First-principles data

Task: estimate the DFT-r2SCAN result for ABBF (R3).
Answer: n (E ⊥ c) 1.517 and n (E ∥ c) 1.443

Q: What does DFT-r2SCAN give for Ba2CaMnN4 (Pbca)?
A: The elastic stiffness constant C11 is 128 GPa, the elastic stiffness constant C12 is 35.5 GPa, the elastic stiffness constant C13 is 36.4 GPa, the elastic stiffness constant C22 is 122 GPa, the elastic stiffness constant C23 is 46.1 GPa and the elastic stiffness constant C33 is 140 GPa.

Q: What does r2SCAN+rVV10 shifted to the HSE06 gap give for GaPSe4 (P2_1/c)?
A: The refractive index for 589 nm light polarised at an angle of 61° to the a-axis is 2.65, the b-axis refractive index at 589 nm is 2.72 and the 589 nm refractive index for polarization 21° off the c-axis is 2.81.

Task: estimate the DFT-HSE06 result for SrAm2Ti2O7 (I4/mmm).
Answer: calculated band-gap energy 0.66 eV

Q: What does DFT-r2SCAN give for Ba2PdH6 (Cmce)?
A: The heat of formation is -0.57 eV per atom.

Q: What does r2SCAN+rVV10 with HSE06 band edges give for TiRu(111) [Pm-3m] on La2TiO5(001) [Pnma] (remark: this method failed a lab check: a barrier's change between two metals on one substrate)?
A: The Ec − EF at the interface is 1.21 eV and the EF − Ev at the interface is 3.89 eV.

Q: What does DFT-r2SCAN give for In3(BF4)2 (R-3m)?
A: The 400–700 nm absorption cross section per volume of a sphere in water in the small-particle limit is 20 μm²/μm³ and the 700–1350 nm absorption cross section per volume of a sphere in water in the small-particle limit is 7.9 μm²/μm³.

Q: What does DFT-r2SCAN give for Ca2Rh4PdAs3 (P-4m2)?
A: The bulk resistivity times mean free path along the axis where the product is largest is 28.6 ×10⁻¹⁶ Ω m².

Task: estimate the DFT-r2SCAN result for Ba2SnGe3 (Fmmm).
Answer: electron occupation of the 5p subshell per barium atom 6.0, band center ε_5p − EF of occupied Ba states -13.83 eV, electron occupation of the 5s subshell per tin atom 1.6, band center ε_5s − EF of occupied Sn states -7.07 eV, electron occupation of the 5p subshell per tin atom 3.1 and band center ε_5p − EF of occupied Sn states -2.35 eV

Task: estimate the DFT-PBEsol result for a neutral Pd monovacancy (next to 8 Pd, 2 W and 2 Zn) in WPd6Zn (P4/mmm) (32-atom host supercell).
Answer: electronic density of states near the Fermi level (within about 0.4 eV) 0.499 states/eV per atom

Task: estimate the DFT-r2SCAN result for La2YAlC (P4/mmm).
Answer: bulk resistivity times mean free path along the axis where the product is largest 56.5 ×10⁻¹⁶ Ω m²

Q: What does DFT-r2SCAN give for Ba2CaMg2 (P2_1/m)?
A: The net magnetization is 0.04 μB per atom.

Task: estimate the r2SCAN+U result for FeMoO3 (C2/m).
Answer: calculated minimum direct energy gap 1.27 eV

Q: What does HISS+SOC give for Cd2TiSe2S2 (Fmm2) (lattice fixed to that of Cd2SnSe2S2)?
A: The calculated band-gap energy is 2.49 eV.

Task: estimate the DFT-r2SCAN result for Tb5O4(SeO3)2Cl3 (C2/m).
Answer: Vzz(Se) -36.7 ×10²¹ V/m² and asymmetry parameter of the electric field gradient at Se 0.10

Task: estimate the DFT-PBEsol result for CdSnSe2 (P4/mmm) (on the lattice of PbSnSe2).
Answer: lowest zone-center optical phonon frequency (negative if imaginary) -50.32 1/cm